Calculated properties

Within r2SCAN+rVV10 with HSE06 band edges, HfO2(001) (Pbca) with a tetragonal Na4OI2(001) overlayer is found to have a valence offset (film less substrate) of 2.86 eV and a conduction offset (film less substrate) of 0.574 eV.
Within r2SCAN+rVV10 with HSE06 band edges, orthorhombic LaYO3(100) with a tetragonal AgInSe2(110) overlayer is found to have a valence offset (film less substrate) of 1.65 eV and a conduction offset (film less substrate) of -3.82 eV.
tetragonal ZrSiO4(100) with a trigonal SnSe2(0001) overlayer was studied in r2SCAN+rVV10 with HSE06 band edges, where its valence offset (film less substrate) equals 2.52 eV and its conduction offset (film less substrate) equals -2.70 eV.
Within r2SCAN+rVV10 with HSE06 band edges, tetragonal CuAlS2(101) with a tetragonal CuGaS2(101) overlayer, coincidence cell 3 (remark: this method missed its lab check) is found to have a valence offset (film less substrate) of 0.31 eV and a conduction offset (film less substrate) of -0.64 eV.
monoclinic BiVO4(11-1) with a monoclinic GdNbO4(110) overlayer was studied in r2SCAN+rVV10 with HSE06 band edges (remark: 4f levels left out), where its valence offset (film less substrate) equals -0.944 eV and its conduction offset (film less substrate) equals 1.10 eV.
hexagonal MoSe2(0001) with a tetragonal Sr4P2O(001) overlayer was studied in r2SCAN+rVV10 with HSE06 band edges, where its valence offset (film less substrate) equals 0.602 eV and its conduction offset (film less substrate) equals 1.11 eV.
Within r2SCAN+rVV10 with HSE06 band edges, R-3m BaSiF6(11-20) on Fm-3m CaO(100) is found to have a valence offset (film less substrate) of -4.44 eV and a conduction offset (film less substrate) of 0.565 eV.
cubic RbCl(100) with a cubic SiGe(110) overlayer, coincidence cell 4 was studied in r2SCAN+rVV10 with HSE06 band edges, where its valence offset (film less substrate) equals 2.29 eV and its conduction offset (film less substrate) equals -3.00 eV.